DFT results

We ran r²SCAN+rVV10 on the Ru(0001)/Ta2O5(111) (B-type pentoxide structure) interface and found that its spacing is 1.91 Å.
When the NiAl(110)/CaWO4(112) (scheelite structure) interface is calculated with r²SCAN+rVV10, the spacing is 1.66 Å.
When the BiOBr monolayer/TaN(100) interface is calculated with r²SCAN+rVV10, the spacing is 2.839 Å, the work function of the contact is 3.054 eV and the change of vacuum level on adding the sheet is 1.040 eV.
We ran r²SCAN+rVV10 on Ni(111) on TiO2(101) (rutile structure) and found that its spacing is 1.65 Å.
When the Co(0001)/TaN(001) (rock salt structure) interface is calculated with r²SCAN+rVV10, the spacing is 2.20 Å.